First-principles data

formula, space group, system, method, remark, result
C13H17NO4S, P21, -, r2SCAN+rVV10 shifted to the HSE06 gap, -, refractive index at 589 nm (along b) 1.60; refractive index at 589 nm (at 8° from c) 1.71; refractive index at 589 nm (nearly perpendicular to the bc plane) 1.76
orthorhombic PbLiClF2, "Cmcm, No. 63", -, DFT-r2SCAN, -, "electrons per atom (filled shells, F 2p) 5.7; band centre from the valence band top (filled shells, F 2p) -3.07 eV"
orthorhombic CuBSe2, "Pna2_1, No. 33", Mg_Cu defect, r2SCAN with HSE06 band edges, -, transition level above valence band (+1/-1) 2.01 eV; transition level below conduction band (+1/-1) 0.59 eV
rhombohedral BaMgS2O8, "R-3, No. 148", -, DFT-r2SCAN, -, rms displacement along one axis at 298 K (Ba) 0.098 Å; rms displacement along one axis at 298 K (Mg) 0.085 Å; rms displacement along one axis at 298 K (S) 0.077 Å; rms displacement along one axis at 298 K (O) 0.101 Å
rhombohedral K5H4Br, "R-3m, No. 166", -, PET-MAD-S 1.6 (machine-learned potential), -, elastic constant C44 13.77 GPa; Poisson's ratio (Hill average) 0.196; longitudinal speed of sound in a polycrystal 3.955 km/s; transverse speed of sound in a polycrystal 2.433 km/s; elastic Debye temperature 272.3 K
tetragonal AgPdEr2, "P4/mmm, No. 123", -, DFT-HSE06, -, density of states within about 0.2 eV of the Fermi level 0.514 states/eV per atom; spin polarisation near the Fermi level -2.25 %; largest spin moment on one atom 3.059 μB
triclinic ordered Ge0.1875Si0.8125, "P1, No. 1", electrons as charge carriers, r2SCAN+SOC, "The undoped crystal's own electrons and holes change the coefficient by 10 μV/K or more up to 10¹⁹ per cm³ at 900 K, and the second set's often at heavier doping and lower temperature too. Those values hang on the gap, and on giving electrons and holes the same relaxation time. r2SCAN usually makes a gap too narrow. HSE06 gives these bands a gap of 1.07 eV", Seebeck coefficient at 300 K (doping 1e+18 per cm³) -504 μV/K; Seebeck coefficient at 300 K (doping 1e+19 per cm³) -308 μV/K; Seebeck coefficient at 300 K (doping 1e+20 per cm³) -128 μV/K; Seebeck coefficient at 300 K (doping 1e+21 per cm³) -38 μV/K
orthorhombic AgLa3, "Imm2, No. 44", -, DFT-r2SCAN, -, mean Bader charge (La) 0.47 e; mean Bader charge (Ag) -1.42 e
orthorhombic PtPdMo, "Pnma, No. 62", -, DFT-r2SCAN, -, absorption of a small sphere in water (400 to 700 nm) 7.4 μm²/μm³; absorption of a small sphere in water (700 to 1350 nm) 3.3 μm²/μm³
orthorhombic CuRu6Ta5, "Immm, No. 71", -, DFT-r2SCAN, -, colour CIELAB (L*) 78; colour CIELAB (a*) 0.00; colour CIELAB (b*) -4; colour CIELAB (C*) 4
trigonal Sn2ZrS5Se, "P3m1, No. 156", +1.6% biaxial strain in the (0001) plane, rVV10, -, lowest optical phonon at the zone centre (negative if imaginary) 22.04 cm⁻¹
cubic AlNaRb2Cl6, "Fm-3m, No. 225", -, r2SCAN+rVV10, -, shear modulus 16.9 GPa; Young's modulus 42.4 GPa; Poisson ratio 0.25; density 2.86 g/cm³; hydrostatic bulk modulus 28.6 GPa; universal anisotropy index 0.15
LaPd2Ge2, I4/mmm, -, DFT-r2SCAN, -, permittivity at 633 nm (ε1) -0.67; permittivity at 633 nm (ε2) 7.7
orthorhombic Rh5Mg2B4, "Fmmm, No. 69", -, DFT-r2SCAN, -, states at the Fermi level 0.38 per eV per atom
double perovskite WNiBa2O6, -, -, r2SCAN+U, -, energy above hull 0.0 meV/atom; density 7.70 g/cm³
tetragonal AuMgCa2N, "P4/mmm, No. 123", -, DFT (LDA), -, energy of formation -0.96 eV/atom